With r2SCAN, we obtain for Ca₂RuCu₃Ga₄ (P4̄m2) an occupation n_4d per Ru atom of 7.6, a ruthenium 4d band centre (filled states only, Fermi level at zero) of -1.88 eV, an occupation n_3d per Cu atom of 9.7, a copper 3d band centre (filled states only, Fermi level at zero) of -3.33 eV, an occupation n_4s per Ga atom of 1.3 and a gallium 4s band centre (filled states only, Fermi level at zero) of -6.40 eV.
With r2SCAN+rVV10 with HSE06 band edges, we obtain for the interface between Rh(001) and YF₃(001) an E_c − E_F at the interface of 4.84 eV.
With r2SCAN, we obtain for MgPd5Au2 (Pbam) a mean atomic volume of 16 Å³ per atom.
Calculations on AgPdInF₆ (P4₂nm) with r2SCAN shifted to the HSE06 gap yield a refractive index perpendicular to the c axis at 589 nm of 1.72 and a refractive index n_c at 589 nm of 1.73.
Calculations on Y₂MgSiO₆ (P2₁/c) with r2SCAN yield a bulk modulus K of 190 GPa.
With r2SCAN+U, we obtain for gillardite (Cu₃Ni(OH)₆Cl₂) an energy above the convex hull of 0.0 meV atom⁻¹ and a calculated density of 3.74 g/cm3.
With PET-OMat-S (machine-learned potential), we obtain for Cu₂PS₄ (I4̄2m) a lowest Γ-point phonon frequency excluding acoustic modes (imaginary reported as negative) of 90.81 cm-1.
Calculations on Cs2RbMn2F7 (I4/mmm) with r2SCAN+U yield an elastic tensor component C11 of 86.8 GPa, an elastic tensor component C12 of 32.3 GPa, an elastic tensor component C13 of 26.4 GPa, an elastic tensor component C33 of 69.7 GPa, an elastic tensor component C44 of 12.9 GPa and an elastic tensor component C66 of 27.8 GPa.
Calculations on amorphous Hf55Ti45 oxide with r2SCAN+rVV10 (remark: a learned potential made the glass) yield a high-frequency dielectric constant of 4.84 and an ε_s of 24.1.
With r2SCAN+rVV10, we obtain for a film of monoclinic SrAl₄O₇(100) on TiO₂(101) (P4₂/mnm) a work of separation (WoS) of 0.982 J m⁻², a minimum interfacial distance of 1.84 angstrom and a dipole-induced potential shift at the interface of -1.74 eV.
With rVV10, we obtain for Ge2STe (Pmc21) a mean atomic volume of 26 Å³ per atom.
With Boltzmann equation in PET-OMat, on a structure that the potential relaxed and DFT didn't, we obtain for Mg₈Ni₃O₁₂ (P3₁12) (temperature: 300) an orientationally averaged κ_ph at T = 300 K from the BTE with MLIP force constants of 5.05 W m-1 K-1, a maximum directional lattice thermal conductivity κ_lat at T = 300 K (BTE with MLIP force constants) of 5.94 W m-1 K-1, a smallest principal value of the MLIP-based BTE lattice thermal conductivity tensor at 300 K of 3.28 W m-1 K-1, a max-to-min anisotropy ratio of the phonon thermal conductivity at 300 K from BTE calculations with a machine-learned force field of 1.81, a directionally averaged lattice thermal conductivity κ_L of the isotopically pure crystal at 300 K from the phonon BTE with an ML potential of 5.09 W m-1 K-1 and an average fractional linewidth Γ/ω at T = 300 K from the phonon BTE with an ML potential of 2.17 %.
With r2SCAN, we obtain for Li₅NBr₂ (Immm) (300 K) a cubic anharmonicity of the forces at classical thermal amplitudes as a percentage of the harmonic term of 22, a four-phonon percentage of the total scattering rate of heat-carrying phonons of 15 and a percentage contribution of tunneling to thermal conductivity of 12.
With r2SCAN, we obtain for Sc₂Pd₃Cu (P3̄m1) a bulk resistivity times mean free path along the axis where the product is largest of 12.6 ×10⁻¹⁶ Ω m².
Calculations on Mg₃Ir₂PtIn₃ (P6̄2m) with r2SCAN (remark: metallic, and in good metals electrons carry most of the heat) yield a Pugh ratio (K/G) of 2.62, a speed of longitudinal sound waves of 4.13 km s⁻¹, a speed of sound (transverse waves) of 2.08 km s⁻¹, a Debye-averaged speed of sound of 2.33 km s⁻¹, a Debye temperature of 266 K and a minimum lattice thermal conductivity of 0.68 W m-1 K-1.
Calculations on Sc₁₁Rh₄Ga₉ (Cmmm) with r2SCAN yield a N_3d(E_F) of Sc in states/(eV·Sc atom) of 0.66, a N_4d(E_F) of Rh in states/(eV·Rh atom) of 0.25, a N_4s(E_F) of Ga in states/(eV·Ga atom) of 0.020 and a N_4p(E_F) of Ga in states/(eV·Ga atom) of 0.28.
With r2SCAN, we obtain for Mn₂Pd₉Ga (P4/mmm) a calculated band gap E_g of 0.0 eV.
With r2SCAN shifted to the HSE06 gap, we obtain for RbC₂N₃ (P2₁/c) a refractive index at 589 nm in a direction 15° from the a axis of 1.47, a n (E ∥ b, λ = 589 nm) of 1.77 and a principal refractive index at 589 nm (axis inclined 23° to c) of 2.03.
Calculations on MgGa₂Te₄ (I4̄2m) with r2SCAN and r2SCAN+rVV10 yield a n_o of 2.869 and a refractive index for light polarized along the c axis of 2.762.
Calculations on UPt₄Cu (F4̄3m) with r2SCAN (remark: doubtful: the cells may be in different spin or electronic states, so their differences needn't come from the stated change) yield a formation enthalpy of -0.5 eV/atom.
Calculations on WAl8 (I4/mmm) (-1% biaxial strain in the (001) plane) with rev-vdW-DF2 yield a DOS near E_F (about ±0.2 eV) of 0.499 states/eV per atom.
Calculations on Sc₃ZrC₂Sb₂ (P3m1) with r2SCAN yield an unscreened intraband plasma energy of 4.34 eV, a minimum unscreened plasma energy over polarizations of 2.17 eV, an energy of the lowest-lying plasmon of 17.39 eV, a plasmonic figure of merit −ε′/ε″ at 633 nm of 0.11, a solar absorptance of an opaque sample of 44 % and a luminous transmittance T_lum for a 10 nm thin film of 35 %.
Calculations on ordered Ba₀.₅Ca₁.₅Si₅O₃N₆ (P1) with r2SCAN yield an ε(0) of 11.
Calculations on bismuth orthoniobate (Cmc2₁) (uniaxial strain ε = -1% along [100]) with r2SCAN yield an electron effective mass of 0.93 m₀.